Calculated properties

formula  symmetry  method  result
MoBiN3  No. 26  PET-OMat-S+D3(BJ) (machine-learned potential)  lowest zone-center optical phonon frequency (negative if imaginary) 35.72 cm⁻¹
NbZrSe4  No. 10  r²SCAN+rVV10  mean atoms-in-molecules (AIM) charge on Zr 1.93 e; mean atoms-in-molecules (AIM) charge on Nb 1.67 e; mean atoms-in-molecules (AIM) charge on Se -0.90 e